First-principles data

Compound, Space group, Case, Functional, Remark, Surface electron affinity [eV], lab value
LuBiO4, #15, "(021) surface plane, outermost layer a half layer of O, subsurface a half layer of O and O, from the bulk band edges", DFT-HSE06, -, 5.45, -
BeCdSi2As4, I-4, "(100) surface, ending in 2 As over BeCdSi2, from the bulk band edges", DFT-r2SCAN, -, 3.73, -
ordered Mg0.25Cd0.5Zn0.25S, #160, "(11-20) surface plane, 8.0 Å slab", DFT-r2SCAN, -, 3.78, -
Bi2Se3, P21/m, "(101) surface, ending in Bi2Se3 over Bi2Se3, from the bulk band edges", r2SCAN+rVV10, -, 4.19, -
Pr2O2Te, I4/mmm, "(103) surface, ending in O over Pr2Te, from the bulk band edges", DFT-HSE06, 4f levels left out, 2.17, -
CoI3, C2/m, "sheet, 2 layers", revTPSS, -, 4.61, -
Mg5ZnO6, #12, "(10-1) surface plane, outermost layer Mg5ZnO6, subsurface Mg5ZnO6, from the bulk band edges", DFT-r2SCAN, -, 0.70, -
chalcopyrite CuGaSe2, I-42d, "(102) surface, ending in CuGaSe2 over CuGaSe2, from the bulk band edges", DFT-r2SCAN, -, 4.46, CuGaSe2 (I-42d): surface electron affinity 4 eV